Simulation summary

r2SCAN predicts that In<sub>2</sub>Ba<sub>6</sub>N in Fm-3m, No. 225 has a bulk modulus of 20 GPa.
r2SCAN predicts that GaFe<sub>2</sub>ScC in Cmcm, No. 63 has a bulk modulus of 135 GPa.